Formula, Space group, Case, Method, Result
trigonal Bi2NdLi3, P-3m1, -, "PBEsol, quasi-harmonic to first order, at constant pressure", heat capacity at constant pressure at 300 K by PBEsol 141.6 J/(mol K)
beta-molybdenum digermanide (MoGe2), I4/mmm, element: Ge, "PBEsol, harmonic", edge ratio ν_high/ν_low of the lowest-frequency vibrational band gap calculated with PBEsol (1 if no gap opens) 1; harmonic ZPVE at the GGA-PBEsol level 34.9 meV/atom; phonon entropy at 298 K calculated with the PBEsol functional 87.3 J/(mol K); harmonic lattice specific heat at 298 K computed with the PBEsol functional 69.6 J/(mol K); mean vibration frequency ⟨ω⟩ of germanium atoms with the PBEsol functional 187 cm-1; DFT-PBEsol per-axis ⟨u²⟩^(1/2) of Ge at T = 298 K 0.062 Å